Calculations on YbNiGa$_2$ in Cmcm with r²SCAN yield an optical reflectivity R at 450 nm of 47 %, an optical reflectivity R at 550 nm of 52 %, an optical reflectivity R at 633 nm of 54 % and an optical reflectivity R at 650 nm of 55 %.
With r²SCAN, we obtain for Ti$_2$NbGa$_4$ in I4/mmm an optical reflectivity R at 450 nm of 46 %, an optical reflectivity R at 550 nm of 50 %, an optical reflectivity R at 633 nm of 49 % and an optical reflectivity R at 650 nm of 49 %.
With r²SCAN, we obtain for Sc$_4$RuIr$_3$ in I4/mmm an optical reflectivity R at 450 nm of 35 %, an optical reflectivity R at 550 nm of 48 %, an optical reflectivity R at 633 nm of 62 % and an optical reflectivity R at 650 nm of 64 %.
Calculations on Mg$_2$RhBi in P4/mmm with r²SCAN yield an optical reflectivity R at 450 nm of 60 %, an optical reflectivity R at 550 nm of 64 %, an optical reflectivity R at 633 nm of 71 % and an optical reflectivity R at 650 nm of 73 %.
Calculations on YPdCuSn2 in I-4m2 with r²SCAN yield an optical reflectivity R at 450 nm of 43 %, an optical reflectivity R at 550 nm of 45 %, an optical reflectivity R at 633 nm of 50 % and an optical reflectivity R at 650 nm of 52 %.
Calculations on MnNi$_2$ in I4$_1$/amd with r²SCAN yield an optical reflectivity R at 450 nm of 55 %, an optical reflectivity R at 550 nm of 57 %, an optical reflectivity R at 633 nm of 58 % and an optical reflectivity R at 650 nm of 58 %.
Calculations on Ba$_2$MgAg$_4$Al$_3$ in P$\bar{4}$m2 with r²SCAN yield an optical reflectivity R at 450 nm of 62 %, an optical reflectivity R at 550 nm of 66 %, an optical reflectivity R at 633 nm of 66 % and an optical reflectivity R at 650 nm of 66 %.
With r²SCAN, we obtain for SrCoGa$_6$ in P4/mmm an optical reflectivity R at 450 nm of 55 %, an optical reflectivity R at 550 nm of 54 %, an optical reflectivity R at 633 nm of 52 % and an optical reflectivity R at 650 nm of 52 %.
With r²SCAN+rVV10, we obtain for K$_2$Sc$_2$Bi$_2$Se in I4/mmm an optical reflectivity R at 450 nm of 38 %, an optical reflectivity R at 550 nm of 39 %, an optical reflectivity R at 633 nm of 35 % and an optical reflectivity R at 650 nm of 34 %.
Calculations on Hf$_2$VPt in P4/mmm with r²SCAN yield an optical reflectivity R at 450 nm of 45 %, an optical reflectivity R at 550 nm of 53 %, an optical reflectivity R at 633 nm of 53 % and an optical reflectivity R at 650 nm of 54 %.
With r²SCAN, we obtain for Ca2Al3 in Fdd2 an optical reflectivity R at 450 nm of 58 %, an optical reflectivity R at 550 nm of 65 %, an optical reflectivity R at 633 nm of 67 % and an optical reflectivity R at 650 nm of 66 %.
With r²SCAN, we obtain for CaPtAuGe$_2$ in P4/nmm an optical reflectivity R at 450 nm of 49 %, an optical reflectivity R at 550 nm of 54 %, an optical reflectivity R at 633 nm of 59 % and an optical reflectivity R at 650 nm of 59 %.